Calculated properties

| compound | space group | method | result |
|---|---|---|---|
| Ac2OsTe | Fm-3m | r2SCAN meta-GGA | conventional cell volume 473.3 Å³; number of formula units Z 4; volume per atom 29.58 Å³ |
| FeNi3 | Pmmm | r2SCAN meta-GGA | conventional cell volume 43.36 Å³; number of formula units Z 1 |
| AgAl2Au2Sr | P-3m1 | r2SCAN meta-GGA | conventional cell volume (Z = 1) 127.0 Å³; volume per atom 21.17 Å³ |
| LuO3Sc | Ibca | r2SCAN meta-GGA | conventional cell volume 1030 Å³; number of atoms in the cell 80 |